{"formula": "intermetallic Rh₂CdCu₃", "sg": "Cmmm", "xc": "r2SCAN+D3(BJ)", "unit-cell volume (12 atoms) [Å³]": 159.4, "volume per atom [Å³]": 13.29}
{"formula": "chalcopyrite MgSiSb₂", "xc": "SevenNet-0 (machine-learned potential)", "unit cell volume (16 atoms) [Å³]": 498.1, "volume per atom [Å³]": 31.13}
{"formula": "ordered Mg₀.₅Zn₀.₅Al₂O₄", "sg": "F4̄3m", "xc": "PBE", "volume of the unit cell (56 atoms) [Å³]": 548.9}
{"formula": "Mg2AgGaTe4", "sg": "I-42m", "xc": "r²SCAN", "volume of the conventional unit cell (Z = 2) [Å³]": 515.1}